At the PET-MAD-S 1.6 (machine-learned potential) level, Ti₄C₃Si in P6₃/mmc shows a unit-cell volume (Z = 2) of 186.2 Å³.